{"formula": "K6ZnTe4", "sg": "P63mc", "xc": "PET-OMat-S (machine-learned potential)", "conventional cell volume [Å³]": 885.8, "number of formula units Z": 2}
{"formula": "Cu2O3", "sg": "Fdd2", "xc": "r²SCAN", "cell volume V [Å³]": 392.8, "number of formula units Z": 8, "volume per atom [Å³]": 9.820}
{"formula": "Gd3Pt2AuIn3", "sg": "P-62m", "xc": "GGA-PBEsol", "unit cell volume [Å³]": 196.2, "number of atoms in the cell": 9}
{"formula": "CV2", "sg": "P-3m1", "xc": "HISS", "cell volume V (Z = 1) [Å³]": 30.90}
{"formula": "cubic BaSnO3", "sg": "Pm-3m", "xc": "rigid-ion Morse (force field)", "unit-cell volume [Å³]": 70.20, "number of atoms in the cell": 5}
{"formula": "Sn3Se4Te2", "sg": "P-3m1", "xc": "rev-vdW-DF2", "unit-cell volume (9 atoms) [Å³]": 252.5}
{"formula": "Fe2Al3Si", "sg": "Fd-3m", "xc": "r²SCAN", "volume of the unit cell [Å³]": 1235, "number of formula units Z": 16}
{"formula": "Ca3ZnO4", "sg": "I-43m", "xc": "r²SCAN", "volume of the conventional unit cell (Z = 8) [Å³]": 813.4}